Calculated properties

Calculations on CaRh3O6 (space group P21/m) with hybrid DFT (HSE06) yield a calculated band gap Eg of 1.31 eV.
Calculations on CdAlSbS (space group R3m) with r2SCAN+rVV10 and r2SCAN yield an isotropic average of the electronic dielectric tensor of 7.62.